DFT results

## tetragonal MoRh3Ti4 (#139)
r2SCAN results
cell volume V (16 atoms): 237.4 Å³

## monoclinic cadmium germanium arsenide (#5)
r2SCAN results
cell volume V (Z = 2): 203.0 Å³
volume per atom: 25.38 Å³

## tetragonal AuBa4C2LiO10 (#121)
MACE-MPA-0 (machine-learned potential) results
cell volume V (Z = 2): 543.0 Å³

## orthorhombic AgB3Hf2 (#63)
r2SCAN results
cell volume V: 285.8 Å³
number of atoms in the cell: 24
volume per atom: 11.91 Å³

## orthorhombic Ba3HfO9Zr2 (#65)
PBE results
cell volume V: 454.4 Å³
number of formula units Z: 2

## monoclinic N2OSiTi (#9)
PBEsol results
cell volume V (20 atoms): 283.6 Å³

## orthorhombic CsLu7S11 (#64)
r2SCAN0 results
cell volume V: 3862 Å³
number of atoms in the cell: 152

## cubic CuHfInPt (#216)
PBEsol results
cell volume V: 267.1 Å³
number of formula units Z: 4
volume per atom: 16.70 Å³

## trigonal O8SrZn7 (#156)
rigid-ion Morse (force field) results
cell volume V (Z = 1): 203.0 Å³

## columbite-type magnesium niobate
PBE0 results
cell volume V: 406.8 Å³
number of atoms in the cell: 36
volume per atom: 11.30 Å³

## rock-salt mercury telluride (#225)
PET-OMAD-S (machine-learned potential) results
cell volume V (Z = 4): 216.0 Å³
volume per atom: 27.00 Å³

## orthorhombic ordered In0.5Ga0.5P (#25)
PBEsol+D3 results
cell volume V: 72.44 Å³
number of atoms in the cell: 4
volume per atom: 18.11 Å³

## monoclinic C5GeSi5Sn (#6)
PBEsol results
cell volume V (Z = 1): 151.5 Å³

## tetragonal CuK2O7V2 (#113)
PBE+U results
cell volume V (Z = 2): 425.0 Å³

## tetragonal CrNbO10S2 (#75)
PBEsol results
cell volume V: 158.5 Å³
number of formula units Z: 1
volume per atom: 11.32 Å³

## monoclinic CaF5Fe (#14)
r2SCAN+U results
cell volume V: 397.6 Å³
number of formula units Z: 4
volume per atom: 14.20 Å³

## cubic Ga2OSc6 (#225)
r2SCAN results
cell volume V (36 atoms): 667.8 Å³
volume per atom: 18.55 Å³

## BaMnAl6 (P4/mmm)
MACE-MPA-0 (machine-learned potential) results
cell volume V (8 atoms): 166.2 Å³
volume per atom: 20.78 Å³

## rhombohedral potassium azide (#166)
r2SCAN+D4 results
cell volume V (hexagonal axes): 238.9 Å³
number of formula units Z: 3
volume per atom: 19.91 Å³

## GeZrO3 (P4mm)
PBEsol results
cell volume V (Z = 1): 69.09 Å³

## tetragonal Al2GeMgN4 (#121)
r2SCAN results
cell volume V (Z = 2): 176.6 Å³

## rhombohedral ordered In0.25Ga0.75P (#160)
optB86b-vdW results
cell volume V (hexagonal axes, 24 atoms): 523.0 Å³

## trigonal Pb5S6Sn (#164)
PBEsol results
cell volume V (12 atoms): 304.1 Å³

## NbRh (P4/mmm)
LDA results
cell volume V: 30.05 Å³
number of formula units Z: 1